Calculated properties

crystal  symmetry  system  functional  result
Ti2NbAuC  P4/mmm  -  DFT-r2SCAN  interband ε2 at 3 eV 12; interband ε2 at 5 eV 10
LaKP2S6  No. 14  at T = 300 K  DFT-r2SCAN  v_median of heat carriers along the axis of largest κ 2.0 km/s; median lifetime of phonons carrying heat along the best-conducting direction 8.2 ps
Sc6Bi5Te  C2/m  -  r2SCAN+rVV10  real permittivity ε′ at 633 nm 11; imaginary part of the dielectric constant at a wavelength of 633 nm 16
sodium hexanitritoiridate(III) (Na3Ir(NO2)6)  No. 166  holes in the valence band  r2SCAN with spin–orbit coupling  (PF/τ)_max (300 K) 16 ×10¹⁰ W/(m K² s); (PF/τ)_max (600 K) 20 ×10¹⁰ W/(m K² s); (PF/τ)_max (900 K) 20 ×10¹⁰ W/(m K² s)
Mg2SnSe4  Pnma  -  DFT-HSE06  computed lowest direct bandgap 2.37 eV; computed E_gap with SO coupling 2.24 eV; computed spin-orbit-corrected direct band-gap energy 2.24 eV
BiS  Pnma  -  r2SCAN+rVV10  elastic stiffness constant C44 34.5 GPa; elastic stiffness constant C55 19.3 GPa; elastic stiffness constant C66 18.2 GPa
rubidium hexahydroxostannate(IV) (Rb2Sn(OH)6)  No. 148  -  r2SCAN shifted to the HSE06 gap  ordinary index no at 589 nm (E ⊥ c) 1.61; c-axis refractive index at 589 nm 1.62
Ga2InBAs4  No. 160  (0001)-plane biaxial strain: -1.6%  PET-MAD-S 1.6 (machine-learned potential)  strain-induced change in total energy 5.070 meV/atom; average in-plane stress (σxx + σyy)/2 (tensile > 0) -2.404 GPa
Sr3SSe2  No. 164  uniaxial [1-100] strain of +1%, laterally clamped  DFT-r2SCAN  strain-induced change in total energy 0.790 meV/atom; uniaxial tensile stress (negative in compression) 0.844 GPa
CuPd2Sn  No. 123  -  DFT-r2SCAN  Debye temperature derived from elastic moduli 289.6 K
Al2AuRh  No. 123  -  DFT-r2SCAN  DOS(EF) 0.35 per eV per atom
MgGa2GeN4  I-42m  N vacancy  r2SCAN with HSE06 band edges  emission linewidth at 300 K for hole capture by the 0 charge state 0.50 eV
Co6Zr2B  No. 225  -  DFT-r2SCAN  ρ_calc 8.54 g/cm3; formation energy with respect to competing phases 87 meV/atom; energy of cohesion 5.35 eV atom⁻¹; density of states at the Fermi energy 0.36 per eV per atom
nitrogen(IV) oxide (NO2)  No. 20  -  rev-vdW-DF2  ΔEf -0.17 eV atom⁻¹
Na2RbPSe4  No. 114  -  r2SCAN with spin–orbit coupling  depth of the split-off band below the valence-band maximum 0.19 eV; spin-orbit-induced spin splitting in the valence band 6 meV; VB spin-splitting coefficient α 0.12 eV Å; conduction-band spin splitting 0.00 meV
C15H12N2O  No. 2  -  DFT-HSE06  computed lowest direct bandgap 3.49 eV; computed E_gap with SO coupling 3.49 eV
NiGeSe3  No. 12  -  r2SCAN+rVV10  elastic stiffness constant C46 3.6 GPa
SbAsS3  No. 62  -  r2SCAN+rVV10  electron effective mass m* 0.40 m_e
Ba8CeSnIr4O24  R-3m  -  DFT-r2SCAN  spin-spiral energy gain over the lowest collinear state 1.0 meV per magnetic atom; spin-spiral rotation angle per unit length 241 ° per nm; pitch length of the magnetic spiral 15 angstrom; spin-spiral turn angle between the closest neighbors that turn, measured from collinear alignment 70 deg
indium antimonate (InSbO4)  No. 65  -  HSE12s  computed energy band gap 2.83 eV
In3Rh2La2  No. 12  -  DFT-r2SCAN  reflectivity for light of wavelength 450 nm 50 %; reflectivity for light of wavelength 550 nm 52 %; reflectivity for light of wavelength 633 nm 50 %; reflectivity for light of wavelength 650 nm 49 %
4H-carborundum  -  oxygen at an interstitial site  DFT-r2SCAN  donor level (+/0) above Ev 0.06 eV; transition level (0/2-) above Ev 2.01 eV
FeNiCuF6  No. 102  at T = 300 K  r2SCAN+U  lattice thermal conductivity along the a axis 3.8 W m-1 K-1; κL along b 3.8 W m-1 K-1; κ_lat (c axis) 3.3 W m-1 K-1
Zn3In  Cmcm  start: r²SCAN  G₀W₀@r2SCAN  G0W0 electron lifetime at 2 eV 15.7 fs; electron IMFP at 2 eV (G0W0) 19.5 nm; hot-hole lifetime at 2 eV (G0W0) 13.6 fs; inelastic scattering length of holes at 2 eV in the G0W0 approximation 17.8 nm; electron IMFP at 5 eV (G0W0) 4.0 nm